{"formula": "Li₅NpSe₅", "sg": "C2/m, no. 12", "xc": "r²SCAN", "cell volume [Å³]": 506.0, "number of formula units Z": 2, "volume per atom [Å³]": 23.00}
{"formula": "Mg₂Sb₃", "sg": "P3̄m1, no. 164", "xc": "GGA-PBE", "cell volume [Å³]": 140.9, "number of atoms in the cell": 5, "volume per atom [Å³]": 28.18}
{"formula": "Sn4SeS7", "sg": "R3m", "xc": "PET-OMat-S (machine-learned potential)", "unit cell volume (hexagonal axes) [Å³]": 888.3, "number of formula units Z": 3}
{"formula": "CuPO₂F₂", "sg": "Cmcm, no. 63", "xc": "r2SCAN+rVV10", "unit-cell volume [Å³]": 337.4, "number of atoms in the cell": 24}
{"formula": "CsNaClI", "sg": "R3m, no. 160", "xc": "LDA", "cell volume V (hexagonal axes) [Å³]": 406.0, "number of formula units Z": 3, "volume per atom [Å³]": 33.84}
{"formula": "Ni8SiGe7", "sg": "R3", "xc": "PET-OMat-S (machine-learned potential)", "volume of the conventional unit cell (hexagonal axes) [Å³]": 622.7, "number of atoms in the cell": 48}
{"formula": "TaVGe", "sg": "I4/mmm, no. 139", "xc": "MACE-MPA-0 (machine-learned potential)", "unit cell volume [Å³]": 183.2, "number of atoms in the cell": 12, "volume per atom [Å³]": 15.27}
{"formula": "K2MgTiTe4", "sg": "I-42m", "xc": "r²SCAN", "unit-cell volume [Å³]": 546.9, "number of atoms in the cell": 16, "volume per atom [Å³]": 34.18}